| Compound | Symmetry | Case | Method | Remark | Work function [eV] |
|---|---|---|---|---|---|
| Y$_2$RhGa$_3$ | #8 | (001) surface, YRh-terminated, with Ga beneath | r2SCAN | - | 2.99 |
| Ag2CdGeTe3Se | Cm | (010) surface, ending in AgTe over AgTe | r2SCAN+rVV10 | - | 5.43 |
| CaNiIn$_4$ | #63 | (100) surface, non-spin-polarized | r2SCAN+rVV10 | - | 4.11 |
| C15 CaPd$_2$ | #227 | (111) surface, Ca-terminated, with 3 Pd beneath | r2SCAN | - | 2.15 |
| CrRu3 | Pmmn | (001) surface, 4.6 Å film | r2SCAN | - | 4.84 |
| Ca3Ag3Zn8 | Immm | (012) surface | r2SCAN+rVV10 | - | 3.57 |
| Pd$_2$Au$_2$Bi | #127 | (100) surface, d$_{slab}$ = 3.6 Å | r2SCAN | - | 4.79 |
| MnAu$_4$ | #87 | (110) surface, Au-terminated, with Au and Mn beneath | r2SCAN | - | 4.88 |
| Y$_2$CoGa$_8$ | #123 | (113) surface, non-spin-polarized | r2SCAN | - | 4.14 |
| In$_4$GeS$_3$ | #139 | (001) surface, In$_2$S$_2$-terminated, with In$_2$GeS beneath | r2SCAN | - | 4.17 |
| Ca$_3$Ga$_2$Ge$_4$ | #12 | (010) surface, d$_{slab}$ = 6.1 Å | r2SCAN | doubtful: the cells may differ in a second way, such as a distortion that only some of them made, so their differences needn't come from the stated change | 3.84 |
| ThRhGa | #189 | (11$\bar{2}$1) surface, Ga-terminated, with Rh beneath | r2SCAN | - | 3.77 |